Computed values

MACE-MPA-0 (machine-learned potential) run on Ti₃Mn₃Cr₂ (R3̄m, rhombohedral) finished: cell volume V (hexagonal axes) = 311.4 Å³, number of atoms in the cell = 24, volume per atom = 12.97 Å³
MS0 run on SrAg₂GaGe (I4mm, tetragonal) finished: cell volume (Z = 2) = 213.8 Å³
SevenNet-l3i5 (machine-learned potential) run on Ti₂CuSn (P4/mmm, tetragonal) finished: unit cell volume = 66.29 Å³, number of atoms in the cell = 4, volume per atom = 16.57 Å³
r2SCAN meta-GGA run on Sr₂(CN₂)Br₂ (C2/m, monoclinic) finished: conventional cell volume (14 atoms) = 323.1 Å³
r2SCAN+rVV10 run on C₆H₉N₅O₄ (P1̄, triclinic) finished: unit cell volume (48 atoms) = 425.3 Å³
r2SCAN meta-GGA run on Fe₇Ga (I4/mmm, tetragonal) finished: cell volume (Z = 2) = 189.6 Å³, volume per atom = 11.85 Å³
r2SCAN+rVV10 run on CsTi₁₅AlSn₄Bi₄ (P6̄m2, hexagonal) finished: unit cell volume (Z = 1) = 554.8 Å³
HSE06+D3 run on SrBi₂O₄ (C2/m, monoclinic) finished: cell volume = 530.1 Å³, number of atoms in the cell = 28, volume per atom = 18.93 Å³
r2SCAN meta-GGA run on Li₂AuGa (F4̄3m, cubic) finished: volume of the conventional unit cell (Z = 4) = 237.7 Å³, volume per atom = 14.85 Å³
HSE06 hybrid DFT run on C₄H₇I₂NSe₂ (Cc, monoclinic) finished: cell volume V (Z = 4) = 1174 Å³
r2SCAN meta-GGA run on NbMnIrGa (F4̄3m, cubic) finished: cell volume V (16 atoms) = 239.8 Å³
SCAN+rVV10 run on Na3PO4 (I-42m) finished: unit cell volume (16 atoms) = 210.7 Å³, volume per atom = 13.17 Å³